DFT results

Formula & Symmetry & Theory & Result & experiment \\
\hline
Cu$_{3}$Sb & Pm$\bar{3}$m & revTPSS & formation energy 0.0 eV/atom & Cu3Sb (phase not stated): formation enthalpy = -2.5 kcal/mol (298 K) \\
BaPd$_{2}$SnSb & P2$_{1}$/m & r²SCAN & resistivity times mean free path along worst axis 28.8 ×10⁻¹⁶ Ω m² & - \\
SmScO3 & Pnma & LDA & formation energy -3.9 eV/atom & - \\
Au$_{2}$NbVS$_{4}$ & P$\bar{6}$m2 & r²SCAN & largest spin moment within a sphere 1.03 μB & - \\